| Formula | Symmetry | Theory | Result |
|---|---|---|---|
| Sn2La6GeTe3 | C2/m | r2SCAN+rVV10 | unit cell volume (24 atoms) 820.8 Å³ |
| W3Cu2Al4 | C222 | MACE-MPA-0 (machine-learned potential) | unit cell volume (Z = 2) 261.0 Å³; volume per atom 14.50 Å³ |
| sodium hexafluoroindate | Fm-3m | PET-OMat-S (machine-learned potential) | unit cell volume (40 atoms) 629.3 Å³; volume per atom 15.73 Å³ |
| Rb2Mn6Se7 | C2/m | PBE | unit cell volume (30 atoms) 905.7 Å³ |
| Co2LaGeSb | P4/nmm | PET-OMat-S (machine-learned potential) | unit cell volume (10 atoms) 186.1 Å³ |
| ordered Hf0.5Ti0.5Be | Fm-3m | r²SCAN | unit cell volume (16 atoms) 222.2 Å³; volume per atom 13.89 Å³ |
| ordered PbSe0.2Te0.8 | I4/mmm | PET-OMAD-S (machine-learned potential) | unit cell volume 650.0 Å³; number of atoms in the cell 20 |
| scandium niobium sulfide (ScNbS3) | R-3 | PBE | unit cell volume (hexagonal axes, 30 atoms) 594.9 Å³; volume per atom 19.83 Å³ |
| Hf-Ti-In compound Hf3TiIn | Imm2 | PBEsol | unit cell volume 205.1 Å³; number of atoms in the cell 10 |
| calcium lanthanum palladium arsenide (CaLaPd2As2) | P-3m1 | optB88-vdW | unit cell volume (Z = 1) 133.5 Å³; volume per atom 22.24 Å³ |
| α-bismuth telluride | - | vdW-DF3-opt2 | unit cell volume (hexagonal axes) 524.0 Å³; number of atoms in the cell 15 |
| Ca6PtAg | Amm2 | LDA | unit cell volume 464.5 Å³; number of formula units Z 2; volume per atom 29.03 Å³ |
| ordered In0.5Al0.5Sb | R3m | PBE | unit cell volume (hexagonal axes) 402.6 Å³; number of atoms in the cell 12 |
| Al2InNAs2 | P3m1 | rMS-RPBEl | unit cell volume 124.1 Å³; number of atoms in the cell 6 |
| Ti-Ta-Mo compound Ti2TaMo2 | R-3m | r²SCAN | unit cell volume (hexagonal axes) 246.2 Å³; number of atoms in the cell 15; volume per atom 16.41 Å³ |
| TiSiC2 | P63mc | PBE | unit cell volume 94.99 Å³; number of atoms in the cell 8 |
| ordered Hg0.5Zn0.5Se | R3m | LAK | unit cell volume (hexagonal axes) 329.0 Å³; number of atoms in the cell 12 |
| Zr4InSnN2 | P-6m2 | rVV10 | unit cell volume 142.7 Å³; number of formula units Z 1; volume per atom 17.84 Å³ |
| rhombohedral thulium carbodiimide | - | r2SCAN+rVV10 | unit cell volume (hexagonal axes) 1006 Å³; number of atoms in the cell 66; volume per atom 15.24 Å³ |
| MgY2O2Br4 | P21/m | r²SCAN | unit cell volume 418.5 Å³; number of atoms in the cell 18 |
| RbInP2O7 | P21/c | r²SCAN | unit cell volume 651.2 Å³; number of formula units Z 4; volume per atom 14.80 Å³ |
| AlIn5P4Sb2 | Pmm2 | PBEsol | unit cell volume 327.5 Å³; number of formula units Z 1 |
| GeCSi6 | Pm | GFN1-xTB (tight binding) | unit cell volume (8 atoms) 153.8 Å³; volume per atom 19.22 Å³ |
| ordered BeZn0.5Cd1.5Te3 | P1 | r²SCAN | unit cell volume (12 atoms) 352.2 Å³ |